Compound, Symmetry, Functional, Result
cobalt arsenic sulfide, "Pmn21, no. 31", HSE06+SOC, 600 K thermoelectric power (TEP) without doping 266 uV/K; 900 K thermoelectric power (TEP) without doping 186 uV/K
K4Cu3PdF12, "Im-3m, no. 229", HSE06, calculated electronic band gap 2.29 eV